DFT (r2SCAN) predicts that Na5TlF8 (I-4) has an electron density of states mass of 0.80 m_e, an effective density of conduction states at 300 K of 1.8e+19 per cm³ and a distance to the next valence band of 0.00 eV.
DFT (r2SCAN) predicts that wurtzite boron nitride (+3.38% shear strain between [1-100] and [11-20]) has a lowest optical phonon at the zone centre (negative if imaginary) of 485.6 cm⁻¹, a mean electronic relative permittivity of 4.466 and a long-wavelength refractive index (mean over directions) of 2.113. Experimentally, unstrained BN (cubic, F-43m) has a refractive index of 2.12. Experimentally, unstrained BN (phase not stated) has an electronic permittivity of 4.5 (optical dielectric constant).